{"compound": "cubic F3InZn", "space_group": "Pm-3m, cubic", "method": "r2SCAN", "electron effective mass m* [m0]": 0.48}
{"compound": "tetragonal LaO8V2Y", "space_group": "I-4m2, tetragonal", "method": "LDA+U", "electron effective mass m* [m0]": 1.21}
{"compound": "orthorhombic C2HI5", "space_group": "Pnma, orthorhombic", "system": "P = 1.5 GPa", "method": "r2SCAN+D3(BJ)", "electron effective mass m* [m0]": 0.56}
{"compound": "C2H8AgN2O4Re", "space_group": "P-1", "method": "r2SCAN+rVV10", "electron effective mass m* [m0]": 9.30}